Computed values

Formula	Symmetry	Case	Method	Remark	Result
Ta2CoP	Amm2	-	SevenNet-0 (machine-learned potential)	doubtful: it relaxed to a cell whose proportions differ from the given one's by over 8%	G_VRH 41.97 GPa; Hill-averaged Young's modulus 118.2 GPa; Poisson's ratio (Voigt–Reuss–Hill average) 0.408; longitudinal sound velocity v_l (polycrystalline) 4.554 km/s; shear sound speed (polycrystalline) 1.793 km/s; θ_D from elastic constants 248.9 K
TiNbV2N4	P4/mmm, No. 123	on the lattice of ZrNbV2N4	r2SCAN	-	magnetization M 0.47 Bohr magnetons per atom